Calculated properties

Q: What does DFT-r2SCAN give for cubic NbPtCuZn (#216)?
A: The Zn 3d orbital occupancy per atom is 10 and the centroid of the occupied Zn 3d PDOS (EF = 0) is -7.32 eV.

Q: What does DFT-r2SCAN give for tetragonal CaCu4As3 (#123)?
A: The Cu 3d orbital occupancy per atom is 9.7, the centroid of the occupied Cu 3d PDOS (EF = 0) is -3.29 eV, the As 4s orbital occupancy per atom is 1.7, the centroid of the occupied As 4s PDOS (EF = 0) is -11.96 eV, the As 4p orbital occupancy per atom is 4.2 and the centroid of the occupied As 4p PDOS (EF = 0) is -4.19 eV.

Q: What does DFT-r2SCAN give for tetragonal Zr4O5N2 (#108)?
A: The Zr 4d orbital occupancy per atom is 1.8, the occupied Zr 4d band centre relative to the VBM is -3.54 eV, the O 2p orbital occupancy per atom is 4.9, the occupied O 2p band centre relative to the VBM is -3.35 eV, the N 2p orbital occupancy per atom is 4.2 and the occupied N 2p band centre relative to the VBM is -1.68 eV.

Q: What does r2SCAN+U give for tetragonal RhMoO4 (#109)?
A: The Rh 4d orbital occupancy per atom is 7.2, the occupied Rh 4d band centre relative to the VBM is -2.87 eV, the Mo 4d orbital occupancy per atom is 3.6, the occupied Mo 4d band centre relative to the VBM is -4.69 eV, the O 2p orbital occupancy per atom is 4.8 and the occupied O 2p band centre relative to the VBM is -4.74 eV.

Q: What does r2SCAN+U+rVV10 give for monoclinic NaSn2VCl8 (#10)?
A: The Sn 5s orbital occupancy per atom is 1.9, the occupied Sn 5s band centre relative to the VBM is -4.75 eV, the Sn 5p orbital occupancy per atom is 1.3, the V 3d orbital occupancy per atom is 3.4, the occupied V 3d band centre relative to the VBM is -2.20 eV and the Cl 3p orbital occupancy per atom is 5.5.

Q: What does r2SCAN+rVV10 give for triclinic C8H11Cl2CuN2 (#2)?
A: The C 2p orbital occupancy per atom is 2.8, the occupied C 2p band centre relative to the VBM is -5.86 eV, the Cl 3p orbital occupancy per atom is 5.7 and the occupied Cl 3p band centre relative to the VBM is -2.44 eV.

Task: estimate the r2SCAN+rVV10 result for monoclinic C4H14Al2N2O10P2 (#14).
Answer: N 2p orbital occupancy per atom 3.7, occupied N 2p band centre relative to the VBM -6.38 eV, H 1s orbital occupancy per atom 0.6, occupied H 1s band centre relative to the VBM -5.42 eV, Al 3p orbital occupancy per atom 0.7 and occupied Al 3p band centre relative to the VBM -4.47 eV

Task: estimate the DFT-r2SCAN result for monoclinic Y3Ir2Ge4 (#12).
Answer: Y 4d orbital occupancy per atom 2.1, centroid of the occupied Y 4d PDOS (EF = 0) -2.78 eV, Ir 5d orbital occupancy per atom 8.1, centroid of the occupied Ir 5d PDOS (EF = 0) -3.27 eV, Ge 4s orbital occupancy per atom 1.4 and centroid of the occupied Ge 4s PDOS (EF = 0) -9.27 eV

Q: What does DFT-r2SCAN give for HfTiGa2 (P4/mmm)?
A: The Hf 5d orbital occupancy per atom is 3.2, the centroid of the occupied Hf 5d PDOS (EF = 0) is -2.26 eV, the Ti 3d orbital occupancy per atom is 2.9, the centroid of the occupied Ti 3d PDOS (EF = 0) is -1.49 eV, the Ga 4s orbital occupancy per atom is 1.1 and the centroid of the occupied Ga 4s PDOS (EF = 0) is -7.00 eV.

Q: What does DFT-r2SCAN give for orthorhombic Ti3Cu2Zn3 (#71)?
A: The Ti 3d orbital occupancy per atom is 3.2, the centroid of the occupied Ti 3d PDOS (EF = 0) is -1.57 eV, the Cu 3d orbital occupancy per atom is 9.7, the centroid of the occupied Cu 3d PDOS (EF = 0) is -3.44 eV, the Zn 3d orbital occupancy per atom is 9.9 and the centroid of the occupied Zn 3d PDOS (EF = 0) is -7.28 eV.

Task: estimate the DFT-r2SCAN result for monoclinic Ta2Nb5W5 (#12).
Answer: Ta 5d orbital occupancy per atom 4.0, centroid of the occupied Ta 5d PDOS (EF = 0) -1.84 eV, Nb 4d orbital occupancy per atom 4.3, centroid of the occupied Nb 4d PDOS (EF = 0) -1.97 eV, W 5d orbital occupancy per atom 4.9 and centroid of the occupied W 5d PDOS (EF = 0) -2.16 eV

Task: estimate the DFT-r2SCAN result for tetragonal HfTi2AlC (#123).
Answer: C 2p orbital occupancy per atom 3.4 and centroid of the occupied C 2p PDOS (EF = 0) -3.86 eV